First-principles data

Task: estimate the r²SCAN result for trigonal In₂AlAs₂Sb [P3̄m1, no. 164].
Answer: conventional cell volume (Z = 1) 138.1 Å³